Calculated properties

Calculations on Nb$_{3}$CuN in Cmcm, orthorhombic with r2SCAN yield an average Bader volume of Nb of 14.9 Å^3, an average Bader volume of Cu of 16.0 Å^3 and an average Bader volume of N of 10.0 Å^3.

With r2SCAN, we obtain for Ca$_{2}$LaNi$_{8}$Pt in R-3m, rhombohedral an average Bader volume of Ca of 12.3 Å^3, an average Bader volume of La of 19.4 Å^3, an average Bader volume of Ni of 14.0 Å^3 and an average Bader volume of Pt of 23.3 Å^3.